[r²SCAN+rVV10] BaAgScTe3 (P21/m): vibrational contribution to the entropy at 50 K = 48.6 J/(mol K), vibrational contribution to the entropy at 100 K = 119.4 J/(mol K), vibrational contribution to the entropy at 200 K = 211.8 J/(mol K), vibrational contribution to the entropy at 298 K = 268.8 J/(mol K), vibrational contribution to the entropy at 600 K = 372.0 J/(mol K), vibrational contribution to the entropy at 1000 K = 448.2 J/(mol K)
[PBEsol+DMFT] NbSi₅C₆ (P3m1): electronic specific-heat coefficient γ = 14.32 mJ/(mol K²)
[r2SCAN] ScFePt₂ (P4/mmm): energy above the hull (EAH) = 69 meV atom⁻¹, cohesion energy = 5.86 eV atom⁻¹, N(EF) = 0.34 per eV per atom, γ_band = 3.24 mJ/(mol K²), calculated density = 13.26 g/cm^3, ΔHf (incl. SOC) = -0.826 eV atom⁻¹
[PET-OMAD-S (machine-learned potential)] TiSiO4 (Cmmm): lowest zone-centre optic mode frequency (negative when imaginary) = 138.2 cm^-1, directionally averaged linear coefficient of thermal expansion (CTE) at 300 K = 5.443 10⁻⁶/K, heat-capacity-weighted average of the mode Grüneisen parameters at 300 K = 1.292, isobaric heat capacity at 300 K = 101.40 J/(mol K), S at 298.15 K = 75.96 J/(mol K)
[r²SCAN+rVV10] KPdNpSe₃ (Cmcm): energy above the hull (EAH) = 57 meV atom⁻¹, cohesion energy = 4.34 eV atom⁻¹, N(EF) = 0.42 per eV per atom, γ_band = 5.94 mJ/(mol K²), calculated density = 6.64 g/cm^3, ΔHf (incl. SOC) = -1.261 eV atom⁻¹
[r2SCAN] Mg₂Sn₃O₈ (P6₃mc): constant-volume heat capacity (Cv, 50 K) = 27 J/(mol K), constant-volume heat capacity (Cv, 100 K) = 82 J/(mol K), constant-volume heat capacity (Cv, 200 K) = 183 J/(mol K), constant-volume heat capacity (Cv, 298 K) = 242 J/(mol K), constant-volume heat capacity (Cv, 600 K) = 299 J/(mol K), constant-volume heat capacity (Cv, 1000 K) = 315 J/(mol K)
[r2SCAN] Cu2Ag7 (I4/mmm): energy above the hull (EAH) = 58 meV atom⁻¹, cohesion energy = 3.04 eV atom⁻¹, N(EF) = 0.26 per eV per atom, γ_band = 5.58 mJ/(mol K²), calculated density = 10.18 g/cm^3
[r2SCAN] VCrC (P21212): energy above the hull (EAH) = 128 meV atom⁻¹, cohesion energy = 5.53 eV atom⁻¹, N(EF) = 0.59 per eV per atom, γ_band = 4.17 mJ/(mol K²), calculated density = 6.21 g/cm^3